First-principles data

- C$_{16}$H$_{13}$NO$_{3}$S [P$\bar{1}$]: hybrid DFT (HSE06) theoretical bandgap energy 3.98 eV